We ran r2SCAN on triclinic Al8 Cu3 Ga1 O15 (P1) (remark: or more) and found that its hole mass in the heaviest direction is 50 mₑ.